Calculations on Y3NiAl3Ge2 [P-62m, No. 189] with r²SCAN yield a magnitude of e²qQ/h at the Ge site of 49.6 MHz and a highest Ge NQR frequency of 8.27 MHz.